r2SCAN, against HSE06's band edges predicts that a Lu_Ta center in LuTaO4 (P2/c) has an ionization energy of the deepest defect level, measured from the nearer band edge of 1.74 eV.

r2SCAN, against HSE06's band edges gives a Li_Zn center in 15R-ZnS (remark: with a trapped carrier that spread in a larger cell) an ionization energy of the deepest defect level, measured from the nearer band edge of 0.44 eV and an acceptor ionization energy of 0.44 eV.

r2SCAN+rVV10, against HSE06's band edges gives a H_i center in Cs2In2Sb3 (P2_1/c) an ionization energy of the deepest defect level, measured from the nearer band edge of 0.65 eV, a donor energy level below the bottom of the conduction band of 0.83 eV, an acceptor ionization energy of 0.65 eV and a formation energy of H_i⁺ at the VBM of 0.80 eV.

a hydrogen-like model (on r2SCAN+rVV10's band mass) predicts that an Ag_i center in Cd3Se2S (Cc) (remark: a hydrogen-like estimate) has an ionization energy of the deepest defect level, measured from the nearer band edge of 0.02 eV.